Simulation summary

Calculations on the Sr 3d core level of SrRhGe3 [I4mm] (reference: strontium, in space group 225) with DFT (r2SCAN) yield a binding energy with respect to E_F of 132.82 eV, a XPS binding energy shift of -1.38 eV, an initial-state BE shift of -1.72 eV and a final-state contribution to the core-level shift of 0.34 eV.